Computed values

PbC4NH5S2 [P-1], hole-type charge carriers
functional: HSE06+SOC
peak τ-scaled power factor σS²/τ at 300 K: 15 ×10¹⁰ W/(m K² s)
peak τ-scaled power factor σS²/τ at 600 K: 30 ×10¹⁰ W/(m K² s)
peak τ-scaled power factor σS²/τ at 900 K: 38 ×10¹⁰ W/(m K² s)

CaSnS2 [P2_1/m], hole-type charge carriers
functional: r2SCAN+SOC
remark: The undoped crystal's own electrons and holes change the coefficient by 10 μV/K or more up to 10¹⁸ per cm³ at 900 K, and the second set's often at heavier doping and lower temperature too. Those values hang on the gap, and on giving electrons and holes the same relaxation time. r2SCAN usually makes a gap too narrow. HSE06 gives these bands a gap of 0.81 eV
peak τ-scaled power factor σS²/τ at 600 K: 19 ×10¹⁰ W/(m K² s)
peak τ-scaled power factor σS²/τ at 900 K: 35 ×10¹⁰ W/(m K² s)

K2LiAlP2 [Ibam], holes
functional: r2SCAN+SOC
peak τ-scaled power factor σS²/τ at 300 K: 8.9 ×10¹⁰ W/(m K² s)
peak τ-scaled power factor σS²/τ at 600 K: 19 ×10¹⁰ W/(m K² s)
peak τ-scaled power factor σS²/τ at 900 K: 28 ×10¹⁰ W/(m K² s)

ordered Ga0.5Al0.5N [P3m1], free carriers (electrons)
functional: r2SCAN+SOC
peak τ-scaled power factor σS²/τ at 300 K: 2.0 ×10¹⁰ W/(m K² s)
peak τ-scaled power factor σS²/τ at 600 K: 5.6 ×10¹⁰ W/(m K² s)
peak τ-scaled power factor σS²/τ at 900 K: 10 ×10¹⁰ W/(m K² s)

vacancy-ordered double perovskite rubidium hexabromopalladate(IV), free carriers (electrons)
functional: HSE06+SOC
peak τ-scaled power factor σS²/τ at 300 K: 7.8 ×10¹⁰ W/(m K² s)
peak τ-scaled power factor σS²/τ at 600 K: 20 ×10¹⁰ W/(m K² s)
peak τ-scaled power factor σS²/τ at 900 K: 32 ×10¹⁰ W/(m K² s)

AgMgRhF6 [P-31c], hole-type charge carriers
functional: r2SCAN+SOC
remark: The holes are so heavy that they may hop rather than move in bands, which the calculation assumes
peak τ-scaled power factor σS²/τ at 600 K: 13 ×10¹⁰ W/(m K² s)
peak τ-scaled power factor σS²/τ at 900 K: 12 ×10¹⁰ W/(m K² s)

Ta3Sb(PO4)6 [R3], hole-type charge carriers
functional: HSE06+SOC
remark: The holes are so heavy that they may hop rather than move in bands, which the calculation assumes
peak τ-scaled power factor σS²/τ at 300 K: 3.1 ×10¹⁰ W/(m K² s)
peak τ-scaled power factor σS²/τ at 600 K: 1.8 ×10¹⁰ W/(m K² s)
peak τ-scaled power factor σS²/τ at 900 K: 1.3 ×10¹⁰ W/(m K² s)

HfTi2Ni2Pd2As4 [Pm], free carriers (electrons)
functional: r2SCAN+SOC
remark: The undoped crystal's own electrons and holes change the coefficient by 10 μV/K or more up to 10²¹ per cm³ at 300 K, up to 10²¹ at 600 K and up to 10²¹ at 900 K, and the second set's often at heavier doping and lower temperature too. Those values, of which some even have their sign reversed, hang on the overlap, and on giving electrons and holes the same relaxation time. r2SCAN can close a real gap. HSE06 gives these bands no gap
peak τ-scaled power factor σS²/τ at 300 K: 9.2 ×10¹⁰ W/(m K² s)
peak τ-scaled power factor σS²/τ at 600 K: 7.4 ×10¹⁰ W/(m K² s)
peak τ-scaled power factor σS²/τ at 900 K: 2.3 ×10¹⁰ W/(m K² s)